Simulation summary

When PrYO2Te [P4/nmm] is calculated with DFT (r2SCAN), the E<sub>form</sub> is -3.18 eV per atom.
We ran DFT-PBEsol on rhombohedral CdMgS<sub>2</sub> [R3m] and found that its E<sub>form</sub> is -1.02 eV per atom.